{"formula": "SrCa3O4", "sg": "Pm-3m, no. 221", "xc": "HSE06 hybrid DFT", "remark": "doubtful: it includes the strain energy of another functional's geometry", "energy of mixing from SrO and CaO in the Fm-3m structure [meV/atom]": 41.32}